Simulation summary

Q: What does r²SCAN+rVV10 give for PaUO5 (Pmma, orthorhombic)?
A: The crystal density is 8.15 g/cm³ and the cohesive energy is 7.54 eV atom⁻¹.

Measurements on Ag2SrGeS4 (I-42m) find a density of 4.688 g/cm³ (tetragonal, calculated from X-ray cell).
Task: estimate the r²SCAN+rVV10 result for Ag2SrGeS4 (I-42m, tetragonal).
Answer: crystal density 4.74 g/cm³, energy above the convex hull of competing phases -22 meV atom⁻¹ and cohesive energy 3.97 eV atom⁻¹

Task: estimate the r²SCAN+rVV10 result for NaBiO2 (C2/c, monoclinic).
Answer: crystal density 7.25 g/cm³, energy above the convex hull of competing phases -34 meV atom⁻¹ and cohesive energy 3.87 eV atom⁻¹

Q: What does DFT-r2SCAN give for ScRh2In (P4/mmm, tetragonal)?
A: The crystal density is 9.31 g/cm³, the cohesive energy is 5.24 eV atom⁻¹ and the N(EF) is 0.112 per eV per atom.

Q: What does DFT-r2SCAN give for Ce2GaB9 (Cmmm, orthorhombic)?
A: The crystal density is 5.38 g/cm³, the energy above the convex hull of competing phases is 11 meV atom⁻¹ and the cohesive energy is 6.14 eV atom⁻¹.

Task: estimate the DFT-PBEsol result for Sr4SO3 (Pm-3m, cubic).
Answer: crystal density 4.531 g/cm³, average nearest-neighbor distance 2.702 angstrom, lattice parameter a 5.404 angstrom, mean interatomic distance between oxygen and its 6 nearest neighbouring atoms 2.702 angstrom and mean interatomic distance between sulfur and its 6 nearest neighbouring atoms 2.702 angstrom

Q: What does DFT-PBE give for Na3Cu3As2 (R-3m, rhombohedral)?
A: The crystal density is 4.25 g/cm³ and the cohesive energy is 2.77 eV atom⁻¹.

Task: estimate the DFT-PBE result for CsInSe2 (C2/c, monoclinic).
Answer: crystal density 4.12 g/cm³, energy above the convex hull of competing phases 28 meV atom⁻¹ and cohesive energy 3.00 eV atom⁻¹